{"compound": "CaPdAl9", "space_group": "P63/mmc", "method": "r²SCAN", "nearest neighbours (Pd–Al) [Å]": 2.56, "nearest neighbours (Ca–Al) [Å]": 3.34}
{"compound": "tetragonal BaPa4O10", "space_group": "I4/mmm, #139", "method": "r²SCAN", "nearest neighbours (Pa–O) [Å]": 2.21, "nearest neighbours (Ba–O) [Å]": 2.69}
{"compound": "tetragonal La5Sb2AsN", "space_group": "P4/mmm, #123", "method": "r2SCAN+rVV10", "nearest neighbours (La–N) [Å]": 2.38, "nearest neighbours (La–As) [Å]": 2.90, "nearest neighbours (La–Sb) [Å]": 3.40}
{"compound": "hexagonal Sc5Pd3", "space_group": "P6_3/mcm, #193", "method": "r²SCAN", "nearest neighbours (Sc–Pd) [Å]": 2.81, "nearest neighbours (Sc–Sc) [Å]": 2.82}
{"compound": "monoclinic Ba7Pd5", "space_group": "C2/m, #12", "method": "r²SCAN", "nearest neighbours (Ba–Pd) [Å]": 3.14}
{"compound": "orthorhombic TiFe14Ge", "space_group": "Cmmm, #65", "method": "r²SCAN", "nearest neighbours (Fe–Fe) [Å]": 2.45, "nearest neighbours (Fe–Ge) [Å]": 2.50, "nearest neighbours (Ti–Fe) [Å]": 2.50}
{"compound": "tetragonal Mn2Fe3Ge", "space_group": "I4_1/amd, #141", "method": "r²SCAN", "nearest neighbours (Fe–Ge) [Å]": 2.57, "nearest neighbours (Mn–Fe) [Å]": 2.57}
{"compound": "monoclinic Pt3Cu4Au2", "space_group": "C2/m, #12", "method": "r²SCAN", "nearest neighbours (Cu–Au) [Å]": 2.63, "nearest neighbours (Cu–Cu) [Å]": 2.63, "nearest neighbours (Pt–Cu) [Å]": 2.64}
{"compound": "monoclinic Ba3Cu2Al2F16", "space_group": "P2_1, #4", "method": "r²SCAN", "nearest neighbours (Al–F) [Å]": 1.77, "nearest neighbours (Cu–F) [Å]": 1.85, "nearest neighbours (Ba–F) [Å]": 2.61}
{"compound": "Cs2KCa2Br7", "space_group": "I4/mmm", "method": "r2SCAN+rVV10", "nearest neighbours (Ca–Br) [Å]": 2.81, "nearest neighbours (Cs–Br) [Å]": 3.55, "nearest neighbours (K–Br) [Å]": 3.87}
{"compound": "monoclinic Fe2Co8Ni", "space_group": "C2/m, #12", "method": "r²SCAN", "nearest neighbours (Fe–Co) [Å]": 2.43, "nearest neighbours (Co–Co) [Å]": 2.46, "nearest neighbours (Co–Ni) [Å]": 2.46}
{"compound": "rhombohedral NaCe3Br8", "space_group": "R-3m, #166", "method": "r2SCAN+U", "nearest neighbours (Ce–Br) [Å]": 2.99, "nearest neighbours (Na–Br) [Å]": 3.00}
{"compound": "orthorhombic Sc2PaIO8", "space_group": "Cmmm, #65", "method": "r²SCAN", "nearest neighbours (I–O) [Å]": 2.07, "nearest neighbours (Pa–O) [Å]": 2.10, "nearest neighbours (Sc–O) [Å]": 2.11}
{"compound": "rhombohedral V2MoCo9", "space_group": "R3m, #160", "method": "r²SCAN", "nearest neighbours (Co–Co) [Å]": 2.44, "nearest neighbours (V–Co) [Å]": 2.45, "nearest neighbours (Mo–Co) [Å]": 2.48}
{"compound": "cubic Rb6CdF8", "space_group": "Fm-3m, #225", "method": "r²SCAN", "nearest neighbours (Cd–F) [Å]": 2.26, "nearest neighbours (Rb–F) [Å]": 2.77}
{"compound": "monoclinic La(OH)Se", "space_group": "P2_1/m, #11", "method": "r²SCAN", "nearest neighbours (O–H) [Å]": 0.97, "nearest neighbours (La–O) [Å]": 2.49, "nearest neighbours (H–Se) [Å]": 3.00}